P-4m2 AlInP2(112) [zincblende (110)] on R3m MoS2(0001) / r²SCAN+rVV10 / work of interfacial separation: 0.27 J m-2 / minimum atom–atom distance between film and substrate: 3.26 Å / interface dipole barrier: -0.05 eV
RhRuF6 (R-3), at 600 K / r²SCAN / phonon frequency below which 50% of the heat is carried: 78 cm-1 / phonon frequency below which 90% of the heat is carried: 170 cm-1
C12H12F6N4Si (P-1) / r²SCAN+rVV10 / shear modulus μ: 9.1 GPa / E-modulus: 24.7 GPa / Poisson's coefficient ν: 0.36 / density ρ: 1.89 g/cm^3 / bulk modulus of elasticity: 23.2 GPa / universal anisotropic index: 13
MgTiSn4 (I4/mcm) / r²SCAN / electronic DOS at the Fermi energy: 0.61 per eV per atom
Co5Ni intermetallic (P4/mmm), lattice parameters set to Rh5Ni values / PBEsol / mean nearest-neighbor separation: 2.610 Å / average Co-site bond length (12 nearest neighbors): 2.636 Å
YFe2Al2C (P4/mmm) / r²SCAN / average volume per atom: 14 Å^3/atom
Hg2GaBi5 intermetallic (Cm) / BEEF-vdW / N(E) within ~0.2 eV of EF: 0.460 states/eV per atom
In3BP4 (Pmm2) / PBEsol / aggregate shear-wave velocity VS: 2.896 km s⁻¹ / Debye temperature derived from elastic moduli: 347.1 K
CaPd2Au10 intermetallic (Fmmm) / r²SCAN / N_3d(EF) of Ca in states/(eV·Ca atom): 0.15 / N_4d(EF) of Pd in states/(eV·Pd atom): 0.32 / N_5d(EF) of Au in states/(eV·Au atom): 0.085
Mn2Nb5 intermetallic (R-3m) / r²SCAN / average volume per atom: 16 Å^3/atom
HoInTe2 (R-3m) / r²SCAN+rVV10 / bulk modulus B: 34 GPa
CrRu2Ir (Cmcm) / r²SCAN / calculated band gap: 0.0 eV
YIrPdIn (F-43m) / r²SCAN / Y 4d orbital occupancy per atom: 2.1 / occupied Y 4d band center relative to the Fermi level: -2.98 eV / Ir 5d orbital occupancy per atom: 8.2 / occupied Ir 5d band center relative to the Fermi level: -2.31 eV / Pd 4d orbital occupancy per atom: 9.3 / occupied Pd 4d band center relative to the Fermi level: -3.26 eV
BrCl (Cmcm) / DD-PBE0 / calculated band gap: 2.9 eV
SrPd2SbAs (I4/mmm) / r²SCAN / N_4d(EF) of Sr in states/(eV·Sr atom): 0.26 / N_4d(EF) of Pd in states/(eV·Pd atom): 0.28 / N_5s(EF) of Sb in states/(eV·Sb atom): 0.018 / N_5p(EF) of Sb in states/(eV·Sb atom): 0.45 / N_4s(EF) of As in states/(eV·As atom): 0.066 / N_4p(EF) of As in states/(eV·As atom): 0.51
BaCo4Sn6 intermetallic (I-42m) / r²SCAN / ħω_p: 2.33 eV / vF,rms: 3.79 ×10⁵ m/s / ρ0 × λ: 37.2 ×10⁻¹⁶ Ω m² / minimum plasma frequency: 2.24 eV / largest principal plasma frequency: 2.49 eV / resistivity–mean free path product along the best axis: 31.4 ×10⁻¹⁶ Ω m²
Zr2MoIr intermetallic (P4/mmm) / r²SCAN / unscreened free-electron (Drude) plasma energy: 5.52 eV / unscreened plasma energy (minimum over polarisation directions): 5.14 eV / lowest plasmon energy: 11.69 eV / total solar absorptance of an opaque surface: 38 % / luminous transmittance of a 10 nm thick film: 17 % / hyperbolic bandwidth: 0.00 eV
KTlIn2Te4 (potassium thallium indium telluride) (I422) / r²SCAN+rVV10 / energy separation ΔE to the next valence band: 0.16 eV
zinc monoxide, complex formed by a N substitutional on O and a Na substitutional on Zn (N_{O}–Na_{Zn}) / HSE06 (remark: the host may rearrange around N_O(+3); a level of Na_Zn may be missing) / complex binding energy for (N_{O}–Na_{Zn})^{2+} formed from N_{O}^{3+} + Na_{Zn}^{-} (positive = bound): 1.93 eV
In2Ga2PSb3 (R3m) / PBEsol / formation energy: -0.1 eV per atom
Ba2TaAs3 (barium tantalum arsenide) (Cmcm), absolute temperature 300 K / r²SCAN+rVV10 (remark: metallic, and in good metals electrons carry most of the heat; the lattice part leaves out scattering by electrons, so may be too high) / lattice component of thermal conductivity (κl): 2.4 W/(m K) / lattice thermal conductivity κ_pure of isotopically pure material: 2.4 W/(m K) / lattice thermal conductivity at a grain size of 100 nm: 1.9 W/(m K) / lattice contribution to the thermal diffusivity: 1.7 mm²/s / volumetric specific heat at constant volume: 1.41 MJ/(m³ K) / mode-heat-capacity-weighted average anharmonic linewidth as a percentage of frequency: 1.2
RuRh3Zn2 intermetallic (P4/mmm) / r²SCAN / Bader volume averaged over Ru sites: 13.6 Å3 / Bader volume averaged over Rh sites: 15.2 Å3 / Bader volume averaged over Zn sites: 10.6 Å3
SrRhAuGa2 intermetallic (P4/nmm) / r²SCAN / resistivity × MFP, worst axis: 20.5 ×10⁻¹⁶ Ω m²
HfCo intermetallic (Pm-3m) / r²SCAN / bulk modulus B: 149 GPa
Pr2(HPO3)3·H2O (P21/c), interstitial O / r²SCAN with HSE06 band edges / E_ZPL (hole capture, initial charge -2): 4.05 eV / relaxation energy for hole capture in charge state -2: 1.76 eV / vertical emission energy for radiative hole capture by the -2 state: 2.30 eV / emission FWHM at room temperature for hole capture in charge state -2: 0.81 eV
Ba4Pb2Zn4B14O31 (P1) / r²SCAN / C44: 16.4 GPa / C55: 16.9 GPa / C66: 42.0 GPa / C14: -0.6 GPa / C15: 16.1 GPa / C16: -5.0 GPa
Hf3Rh2NiGa3 (P-62m), (10-10) surface, 6.1 Å film / r²SCAN+rVV10 / surface energy γ: 2.5 J m-2
MoCo3Si4 (molybdenum cobalt silicide) (R3), ε_biax = +1% in the (0001) plane / GFN1-xTB (tight binding) / average volume per atom: 13 Å^3/atom
P2/c InNbO4 (110)/Pnma GdAlO3 (100) heterojunction / r²SCAN+rVV10 with HSE06 band edges (remark: 4f levels left out) / valence band offset ΔEv (positive if lower in GdAlO3): 0.504 eV / conduction band offset ΔEc (positive if lower in GdAlO3): -1.46 eV
La2PdGa3Ge4 (lanthanum palladium gallium germanide) (P-4m2) / r²SCAN / ε2 at 3 eV excluding the intraband (Drude) term: 16 / ε2 at 5 eV excluding the intraband (Drude) term: 8.1
Hf4AlC2S (P-6m2) / r²SCAN / real part of the dielectric function at 633 nm: 0.44 / imaginary part of the dielectric function at 633 nm: 16
vanadium(III) oxyfluoride (Pnma) / HSE06 / size of the largest magnetic moment inside any vanadium atomic sphere: 1.59 μ_B